Simulation summary

Within DFT-r2SCAN, LaZn5Al7 in #44 is found to have a real dielectric function ε1(633 nm) of -33 and an ε″(633 nm) of 26.